CsMgAuSe2 [Cmme] was studied in HSEsol, where its formation enthalpy equals -1.1 eV/atom.
CeYCo6B4 [P6/mmm] was studied in r2SCAN, where its formation enthalpy equals -0.4 eV/atom.
Sr4MnO5 [C2] was studied in r²SCAN+U, where its formation enthalpy equals -2.8 eV/atom.
Within PBEsol, WMoIrPt [Pmm2] is found to have a formation enthalpy of -0.3 eV/atom.
Hg3SnF6 [R-3] was studied in r2SCAN, where its formation enthalpy equals -1.9 eV/atom.
Within PBEsol, Na3Co(BO3)2 [P-1] is found to have a formation enthalpy of -1.9 eV/atom.
Eu3NbO6 [P21/c] was studied in r2SCAN, where its formation enthalpy equals -3.2 eV/atom.
RbY(SeO3)Cl2 [P-1] was studied in r2SCAN, where its formation enthalpy equals -2.2 eV/atom.
Within r²SCAN+rVV10, Li6GeBr8 [Fm-3m] is found to have a formation enthalpy of -1.5 eV/atom.
Within r2SCAN, HfWNbC3 [P3m1] is found to have a formation enthalpy of -0.6 eV/atom.
SnCSi14 [P-42m] was studied in PBEsol, where its formation enthalpy equals 0.1 eV/atom.
Within r²SCAN+D3, TaTe2 [R-3m] is found to have a formation enthalpy of -0.4 eV/atom.